First-principles data

r2SCAN+rVV10 predicts that C28H32ClCuN8S4 (I-4, #82) has a unit cell volume (148 atoms) of 1604 Å³.
MACE-MPA-0 (machine-learned potential) gives PdAu6CuIn2 (P3m1) a conventional cell volume (10 atoms) of 203.6 Å³ and a volume per atom of 20.36 Å³.
r2SCAN meta-GGA gives PdMgLaSi2 (I-4m2, #119) a conventional cell volume (Z = 2) of 193.3 Å³ and a volume per atom of 19.33 Å³.
HSE06 hybrid DFT predicts that ilmenite sodium antimonate (R-3, #148) has a unit cell volume (hexagonal axes) of 391.5 Å³, a number of atoms in the cell of 30 and a volume per atom of 13.05 Å³.
DFT (PBEsol) gives RhB (P63/mmc) a cell volume of 39.86 Å³ and a number of atoms in the cell of 4.
GFN1-xTB (tight binding) predicts that Al7Ga2P3As6 (Cm) has a cell volume V (36 atoms) of 785.9 Å³.
PET-MAD-S 1.6 (machine-learned potential) predicts that Sr4LiAg3Te4F4 (I-42m) has a unit-cell volume of 725.3 Å³, a number of formula units Z of 2 and a volume per atom of 22.67 Å³.
DFT-LDA gives In8Zr (I4/mmm, #139) a volume of the conventional unit cell of 418.0 Å³ and a number of formula units Z of 2.
rVV10 predicts that ZnErCsTe3 (Cmcm, #63) has a cell volume of 866.2 Å³ and a number of formula units Z of 4.
MACE-MPA-0 (machine-learned potential) gives La3YO4Cl4 (I4mm) a unit cell volume of 459.0 Å³, a number of atoms in the cell of 24 and a volume per atom of 19.13 Å³.
DFT (PBEsol) predicts that Zn3SeTe2 (Cc) has a unit cell volume (24 atoms) of 622.6 Å³.
r2SCAN+rVV10 predicts that C10H8Br2Cl2CuN2 (P21/c, #14) has a unit-cell volume (50 atoms) of 641.0 Å³.
DFT (PBE) gives tantalum monoboride (Cmcm, #63) a volume of the conventional unit cell of 90.88 Å³ and a number of atoms in the cell of 8.
TM predicts that MoRuNi2 (I4/mmm) has a unit cell volume of 99.46 Å³ and a number of formula units Z of 2.
DFT-LDA gives diamond-cubic germanium a volume of the conventional unit cell of 174.8 Å³ and a number of atoms in the cell of 8.
r2SCAN+U predicts that PbV2O7 (P21/c) has a unit-cell volume of 750.8 Å³ and a number of atoms in the cell of 40.
PET-OMat-S (machine-learned potential) gives NbVO4 (Imm2, #44) a cell volume of 228.1 Å³ and a number of atoms in the cell of 12.
r2SCAN meta-GGA predicts that Ga2CoIr (P4/mmm, #123) has a cell volume V of 51.09 Å³ and a number of formula units Z of 1.
r2SCAN meta-GGA predicts that Ta2O2N (P3, #143) has a cell volume V of 516.6 Å³, a number of atoms in the cell of 45 and a volume per atom of 11.48 Å³.
r2SCAN+D3(BJ) predicts that AlTe (F-43m) has a volume of the conventional unit cell (8 atoms) of 269.6 Å³.
r2SCAN+D3(BJ)-ATM gives GaPt2CaSi (P4/nmm, #129) a unit cell volume of 177.5 Å³ and a number of atoms in the cell of 10.
BLYP gives PdTiZr (P4/nmm, #129) a cell volume V of 113.8 Å³, a number of atoms in the cell of 6 and a volume per atom of 18.97 Å³.
vdW-DF-cx predicts that CsCl-type OsHf has a unit cell volume (Z = 1) of 33.76 Å³.
DFT (PBE) predicts that WNb (Pm-3m) has a volume of the unit cell of 34.06 Å³, a number of atoms in the cell of 2 and a volume per atom of 17.03 Å³.